First-principles data

## HfAl2 [I41/amd]
r2SCAN meta-GGA results
magnetic moment per formula unit: 0.00 μB